When trigonal AuSr<sub>2</sub> in P-3m1, trigonal is calculated with MS0, the atomic volume is 43.0 A^3/atom. We ran PBEsol on cubic SnIrHf in F-43m, cubic and found that its atomic volume is 20.8 A^3/atom.